Computed values

We ran r2SCAN shifted to the HSE06 gap on KAc(SO4)2 [P-1] and found that its direct absorption edge (α = 1 μm⁻¹) is 8.34 eV, its theoretical optical absorption onset relative to Eg is 0.46 eV, its direct absorption edge (α = 10 μm⁻¹) is 8.58 eV, its α_direct at λ = 589 nm is 0.00 per μm and its ideal solar cell efficiency for a 0.5 μm thick absorber with direct absorption only is 0.0 %.
We ran r2SCAN+U shifted to the HSE06 gap on CoFeF6 [P-1] and found that its direct absorption edge (α = 1 μm⁻¹) is 3.96 eV, its theoretical optical absorption onset relative to Eg is 0.10 eV, its direct absorption edge (α = 10 μm⁻¹) is 4.33 eV, its α_direct at λ = 589 nm is 0.00 per μm and its ideal solar cell efficiency for a 0.5 μm thick absorber with direct absorption only is 0.0 %.